DFT results

- rhombohedral Ca2PtNi3 [R-3m, rhombohedral]: MACE-MPA-0 (machine-learned potential) volume of the conventional unit cell (hexagonal axes, Z = 3) 292.8 Å³
- orthorhombic NiPd2GaSi2 [Pnma, orthorhombic]: r2SCAN volume of the unit cell 338.4 Å³, number of atoms in the cell 24, volume per atom 14.10 Å³
- rhombohedral Ba2Au3Sc3O8 [R32, rhombohedral]: MACE-MPA-0 (machine-learned potential) cell volume V (hexagonal axes, 48 atoms) 777.8 Å³
- orthorhombic Tb2MnSb2 [Cmcm, orthorhombic]: PBE unit cell volume 505.8 Å³, number of formula units Z 4
- B20 cobalt monosilicide [P2_13, cubic]: PET-MAD-S 1.6 (machine-learned potential) unit cell volume (8 atoms) 83.92 Å³
- orthorhombic Rb2Ag2HfSe4 [C222, orthorhombic]: r2SCAN volume of the conventional unit cell 545.7 Å³, number of formula units Z 2
- umangite (Cu3Se2): PBEsol unit-cell volume (10 atoms) 168.6 Å³
- Sc4Ni2Rh [R-3m]: r2SCAN cell volume (hexagonal axes) 373.8 Å³, number of formula units Z 3
- trigonal FrCsAg2Te2 [P-3m1, trigonal]: r²SCANh volume of the conventional unit cell 230.1 Å³, number of formula units Z 1, volume per atom 38.34 Å³
- rhombohedral KSr4 [R-3m, rhombohedral]: r²SCAN+SOC unit cell volume (hexagonal axes, 15 atoms) 884.7 Å³
- zincblende aluminium phosphide [F-43m, cubic]: r2SCAN unit cell volume 163.9 Å³, number of formula units Z 4, volume per atom 20.49 Å³
- Ir2AlSi [Fm-3m]: LDA cell volume V (Z = 4) 210.7 Å³